Calculated properties

Crystal  Symmetry  System  Theory  Phonon frequency at 50% of cumulative κ_lat (grain size 100 nm) [cm⁻¹]  Phonon frequency at 90% of cumulative κ_lat (grain size 100 nm) [cm⁻¹]
Sr2ZnGe2OS6  P-421m  at 600 K  r2SCAN  42  115